DFT results

We ran r2SCAN+rVV10 on AgHgZn (I4mm) and found that its unit cell volume (Z = 2) is 104.7 Å³ and its volume per atom is 17.45 Å³.